Formula  Space group  Theory  Result
KYZnTe3  Cmcm  r2SCAN+rVV10  principal component of the electric field gradient at the potassium site -0.27 ×10²¹ V/m²; ηQ(K) 0.08; magnitude of CQ(K) 0.387 MHz; highest-frequency K NQR line 0.194 MHz; principal component of the electric field gradient at the yttrium site 3.60 ×10²¹ V/m²; ηQ(Y) 0.23
monoclinic Zn2NpI8  No. 12  r2SCAN+rVV10  principal component of the electric field gradient at the zinc site -4.46 ×10²¹ V/m²; ηQ(Zn) 0.05; magnitude of CQ(Zn) 13.1 MHz; highest-frequency Zn NQR line 3.94 MHz